First-principles data

We ran HSE06 on PtSb2 [Fm-3m, No. 225] and found that its unit cell volume is 284.2 Å³ and its number of atoms in the cell is 12.